[r2SCAN meta-GGA] tetragonal TiW3Cu [P4/nmm]: unit-cell volume (Z = 2) = 151.0 Å³
[PET-MAD-S 1.6 (machine-learned potential)] PbZnSSe [P3m1]: unit-cell volume = 339.5 Å³, number of atoms in the cell = 12
[HSE06 hybrid DFT] tetragonal AgCuZnPbSe4 [I-4]: unit-cell volume (16 atoms) = 410.6 Å³
[DFT (PBEsol)] hexagonal Sc3RuAl3Sn2 [P-62m]: unit-cell volume = 172.3 Å³, number of atoms in the cell = 9, volume per atom = 19.14 Å³
[PET-OMAD-S (machine-learned potential)] rhombohedral HfTiSi2 [R-3m] (remark: doubtful: it relaxed to a cell whose proportions differ from the given one's by over 8%): unit-cell volume (hexagonal axes) = 206.0 Å³, number of atoms in the cell = 12, volume per atom = 17.16 Å³
[r²SCAN+rVV10] monoclinic Tl2PbSnCl6 [P2_1/c]: unit-cell volume = 604.2 Å³, number of formula units Z = 2
[r2SCAN meta-GGA] Tl4(BO3)Cl [Amm2]: unit-cell volume = 455.4 Å³, number of atoms in the cell = 18, volume per atom = 25.30 Å³
[HSE06 hybrid DFT] rhombohedral Pd3Ni3Ag2AuSn6 [R3]: unit-cell volume (hexagonal axes) = 810.6 Å³, number of formula units Z = 3, volume per atom = 18.01 Å³
[r²SCAN+D4] monoclinic MnSiO3 [P2_1/c]: unit-cell volume = 453.6 Å³, number of formula units Z = 8
[r2SCAN meta-GGA] monoclinic Ca3Ag4Al7 [C2/m]: unit-cell volume = 560.3 Å³, number of formula units Z = 2, volume per atom = 20.01 Å³
[DFT (PBEsol)] orthorhombic Ta3FeIr4 [Cmmm]: unit-cell volume (16 atoms) = 238.6 Å³
[BLYP] tetragonal Ir2CuAl [P4mm]: unit-cell volume = 57.17 Å³, number of atoms in the cell = 4
[r²SCAN+U] Ba2FeVO5 [I4mm]: unit-cell volume (18 atoms) = 260.6 Å³
[DFT (PBEsol)] orthorhombic CdZnSnO4 [Pmma]: unit-cell volume (14 atoms) = 180.4 Å³
[SevenNet-0 (machine-learned potential)] c-BP: unit-cell volume (Z = 4) = 93.09 Å³
[r2SCAN meta-GGA] orthorhombic CaY2Au3In3 [Amm2]: unit-cell volume = 413.8 Å³, number of formula units Z = 2
[DFT (PBEsol)] β-ReO2: unit-cell volume = 123.5 Å³, number of atoms in the cell = 12, volume per atom = 10.29 Å³
[r2SCAN meta-GGA] 3R-LaCuO2: unit-cell volume (hexagonal axes) = 217.0 Å³, number of formula units Z = 3, volume per atom = 18.09 Å³
[r2SCAN meta-GGA] rhombohedral SrPb(CN2)2 [R-3m]: unit-cell volume (hexagonal axes, 24 atoms) = 415.0 Å³
[r²SCAN+rVV10] orthorhombic K2PoTe2 [Cmce]: unit-cell volume = 737.4 Å³, number of atoms in the cell = 20
[DFT (PBEsol)] cubic AuGa3 [Pm-3n]: unit-cell volume (Z = 2) = 140.0 Å³, volume per atom = 17.50 Å³
[r2SCAN meta-GGA] cubic KBaSb [F-43m]: unit-cell volume (Z = 4) = 560.9 Å³
[EAM (force field)] tetragonal Ti2Pt [I4/mmm]: unit-cell volume (6 atoms) = 101.6 Å³
[PET-MAD-S 1.6 (machine-learned potential)] tetragonal BaLu2ZnSe5 [I4/mcm]: unit-cell volume = 876.4 Å³, number of atoms in the cell = 36